First-principles data

VKOCl4 (C2) by r²SCAN+rVV10 → electron density of states mass 9.2 m_e, effective density of conduction states at 300 K 7e+20 per cm³, distance to the next conduction band 1.15 eV, hole mass 3.8 m_e, hole density of states mass 10 m_e, effective density of valence states at 300 K 8.1e+20 per cm³
Hg2P3Cl (C2/c) by r²SCAN+SOC → undoped Seebeck coefficient (best conducting, 900 K) -142 μV/K, undoped Seebeck coefficient (second, 900 K) -344 μV/K, undoped Seebeck coefficient (third, 900 K) -204 μV/K
CoMn3Si4 (R3) by r2SCAN → volume 11 Å³/atom
Li4H2O2BrCl (Pm) by r2SCAN → static permittivity 12
InPt9V2 (P4/mmm) by r2SCAN → states at Fermi level with spin-orbit coupling 0.59 per eV per atom
K3BrCl2 (P-3m1) by r²SCAN+rVV10 → mean Bader charge (K) 0.84 e, mean Bader charge (Br) -0.83 e, mean Bader charge (Cl) -0.85 e
Ir3Si2 (Pnma), (302) surface by r2SCAN (remark: perhaps lowered by a distortion) → surface energy 1.8 J/m2
C10H12Cl2CuN4O2 (P-1) by HSE06 → calculated band gap 3.3 eV
CaICl2 (P-1) by r²SCAN+rVV10 → energy above hull 85 meV/atom, cohesive energy 3.59 eV/atom, density 2.88 g/cm³, formation energy with spin-orbit coupling -2.021 eV/atom
SrBi2HfO6 (R3) by r2SCAN → onset of strong absorption (10 per μm) 3.614 eV, reflectance at 589 nm 17.04 %, refractive index at 589 nm 2.406, extinction coefficient at 589 nm 0.000, refractive index at 193 nm 1.929, extinction coefficient at 193 nm 1.581
MnCu4S4 (I-42m) by r2SCAN → density 4.79 g/cm³, energy above competing phases 16 meV/atom, cohesive energy 3.85 eV/atom, states at Fermi level 0.37 per eV per atom
InZnMg (P6_3/mmc) by r2SCAN → permittivity at 633 nm (ε1) -35, permittivity at 633 nm (ε2) 21
Y2NpPuO8 (Pmmm) by r2SCAN → net moment 0.4 μB/atom
Fm-3m Na2O(110) on F-43m GaP(110) by r²SCAN+rVV10 → work of separation 1.60 J/m², shortest distance across 1.96 Å, interface dipole -3.54 eV
Al2Cu7Y3 (R-3m) by r2SCAN → colour CIELAB (L*) 82, colour CIELAB (a*) -1, colour CIELAB (b*) 18, colour CIELAB (C*) 18
Al5Mn (P-62m) by LDA → volume 14 Å³/atom